[r2SCAN with HSE06 band edges] orthorhombic O3PbRb2 (Pnma), Al replacing Pb: (0/1+) donor level above the valence band = 1.33 eV, (1-/0) acceptor level above the valence band = 1.93 eV, (1-/0) acceptor level below the conduction band = 0.81 eV
[r2SCAN+rVV10 and r2SCAN] monoclinic F6Ge2Zn (C2/c): ν of the strongest IR band = 388 cm⁻¹, intensity of the strongest IR band = 463 km/mol, total IR intensity = 2214 km/mol, wavenumber of the highest-lying longitudinal polar phonon = 630 cm⁻¹
[r2SCAN] Ca2Pd3GeSi4 (P-4m2): number of 3p electrons per silicon atom in filled states = 3.0, E_F-referenced center of mass of the occupied Si 3p partial DOS = -3.59 eV
[HSE06] cubic BaCrH6Na (F-43m): calculated minimum direct band gap = 4.92 eV
[r2SCAN] tetragonal HoSe2 (P4/nmm): unscreened free-carrier plasma energy ħω_p = 5.48 eV, smallest principal value of unscreened ħω_p = 0.25 eV, lowest-energy plasmon = 18.27 eV, fraction of incident sunlight absorbed by an opaque specimen = 48 %, bandwidth of hyperbolic dispersion = 1.75 eV
[HSE06] LTO La2NiO4, under an applied pressure of 10 GPa (remark: doubtful: the run may have ended in a false, metastable or unconverged electronic or spin state): magnetic moment per atom = 0.00 μ_B/atom
[SevenNet-0 (machine-learned potential)] Mg4RhCu2Ag (R-3m) (remark: without LO-TO splitting): maximum zone-center phonon frequency (no LO-TO splitting) = 259 cm⁻¹
[r2SCAN] GaB2AlN3As (Pm): mean atomic volume = 10.3 A^3/atom